DFT results

With DFT-r2SCAN, we obtain for a (11-21)-oriented surface of CrN3Nb2 in P-62m, hexagonal a surface energy σ of 2.43 J/m^2.

With SevenNet-l3i5 (machine-learned potential), we obtain for a (10-10)-oriented surface of Ca3In3PdSn2 in P-62m, hexagonal (6.5 Å thick) a surface energy σ of 0.53 J/m^2.